Calculated properties

* Na2SrMgP2O8 (C2/c), mobile electrons: r2SCAN + SOC maximum power factor per unit relaxation time (PF/τ) at 300 K 2.9 ×10¹⁰ W/(m K² s), maximum power factor per unit relaxation time (PF/τ) at 600 K 8.1 ×10¹⁰ W/(m K² s), maximum power factor per unit relaxation time (PF/τ) at 900 K 15 ×10¹⁰ W/(m K² s)
* Ni2Ta3 (I4/mmm): HSE frequency of the lowest Γ-point optical mode (negative values denote imaginary frequencies) 108.0 cm⁻¹
* In3Cu2PdSc3 (P-62m): r²SCAN spectral position of the reflectivity minimum 400 nm, reflectivity at the bottom of the spectral dip 40 %
* C11H10Cu2I2N2S (P-1): r2SCAN+rVV10 elastic stiffness constant C11 61.7 GPa, elastic stiffness constant C12 11.7 GPa, elastic stiffness constant C13 15.0 GPa, elastic stiffness constant C22 23.3 GPa, elastic stiffness constant C23 10.8 GPa, elastic stiffness constant C33 22.3 GPa
* Ge29As21Te42Se8 glass: r2SCAN+rVV10 (remark: a learned potential made the glass; this method failed its lab check; its conductivities tend to be low) Allen-Feldman thermal conductivity at 300 K 0.136 W/mK, thermal diffusivity D at T = 300 K 0.107 mm²/s
* KIrCl6 (C2/c): r2SCAN+rVV10 energy above the convex hull 23 meV atom⁻¹, cohesive energy 3.09 eV atom⁻¹, calculated density 3.57 g/cm3, ΔEf with SOC -1.062 eV atom⁻¹
* AuEuGe (Imm2): GGA-PBEsol resistivity ρ at 300 K 40.0 micro-ohm cm
* PuLi5O6 (C2/m): r²SCAN magnetisation μ0M 0.10 T
* NbS2 (niobium disulfide) (P-6m2): r2SCAN+rVV10 net spin moment 0.28 μB per atom
* Cu2SiO3 (Cmc21): HSE computed energy gap 2.97 eV
* CsFeP2O7 (cesium iron pyrophosphate) (P21/c): r2SCAN+U EFG Vzz (Cs) -8.28 ×10²¹ V/m², EFG asymmetry parameter η at the Cs site 0.96, Cs quadrupolar coupling magnitude 0.686 MHz, highest zero-field quadrupole resonance frequency of the Cs nuclei 0.132 MHz, EFG Vzz (Fe) -0.88 ×10²¹ V/m², EFG asymmetry parameter η at the Fe site 0.22
* TlBrF2 (C2/m): r2SCAN+rVV10 EFG Vzz (Tl) 10.8 ×10²¹ V/m², EFG asymmetry parameter η at the Tl site 0.06, EFG Vzz (Br) -38.4 ×10²¹ V/m², EFG asymmetry parameter η at the Br site 0.22, Br quadrupolar coupling magnitude 287 MHz, highest zero-field quadrupole resonance frequency of the Br nuclei 144 MHz
* Sr2Cu(BO3)2 (C2/m), at 300 K: r²SCAN frequency ω at which the normalized cumulative κL reaches 50% 70 cm⁻¹, frequency ω at which the normalized cumulative κL reaches 90% 212 cm⁻¹
* Mn12Er (I-4m2): r²SCAN DOS at EF 0.34 per eV per atom
* SrCuCrS3 (Cmcm): HSE computed direct gap Eg^dir 1.24 eV
* La2MgTiO6 (lanthanum magnesium titanate) (P21/c), substitutional Al impurity at the Ti site, under the most favorable growth conditions for the defect: r2SCAN with HSE06 band edges defect formation energy at the valence band maximum (q = -1) 2.09 eV